{"formula": "In5P3Te3", "sg": "Pmm2", "xc": "hybrid DFT (HSE06)", "computed least direct gap [eV]": 0.30, "computed band gap with spin-orbit coupling [eV]": 0.28, "density [g/cm³]": 5.24, "energy above competing phases [meV/atom]": 22}
{"formula": "orthorhombic Ga₃Cu₂Sc₃", "sg": "Cmcm, orthorhombic", "xc": "DFT (r2SCAN)", "unscreened plasma energy of free electrons [eV]": 3.27, "least unscreened plasma energy over polarisations [eV]": 2.70, "lowest plasmon [eV]": 14.17, "plasmonic quality −ε1/ε2 at 633 nm": 0.24, "sunlight absorbed by an opaque piece [%]": 43, "daylight through a 10 nm film [%]": 35}
{"formula": "Co(0001) bonded to scheelite-structured SrMoO₄(001)", "xc": "r2SCAN+rVV10 with HSE06 band edges", "electron barrier [eV]": 0.94}
{"formula": "SrLaPd2P2", "sg": "P-3m1", "xc": "hybrid DFT (HSE06)", "density of states within about 0.2 eV of the Fermi level [states/eV per atom]": 0.196}